DFT results

When CuZr3S6 in R-3 is calculated with r²SCAN, the conventional cell volume (hexagonal axes) is 609.9 Å³, the number of formula units Z is 3 and the volume per atom is 20.33 Å³.